Computed values

At the DFT-r2SCAN level, AgAlSr (Pmmn) shows a unit-cell volume (Z = 4) of 320.2 Å³ and a volume per atom of 26.68 Å³.